Calculated properties

GaAl3P2NAs (Pm) by r2SCAN+D3(BJ) => unit cell volume (Z = 1) 142.9 Å³
W2AlC (Cm) by SG4 => unit-cell volume 103.7 Å³, number of formula units Z 2
L21-TiNi2Al by MACE-MPA-0 (machine-learned potential) => volume of the conventional unit cell 203.4 Å³, number of atoms in the cell 16
PbGe9 (I-4m2) by GFN1-xTB (tight binding) => unit-cell volume 516.3 Å³, number of formula units Z 2